PBEsol+DMFT predicts that the (11-20) MnMoP2 surface [P63/mmc, no. 194] (8.0 Å film) has a γ_el of 22.136 mJ/(mol K²).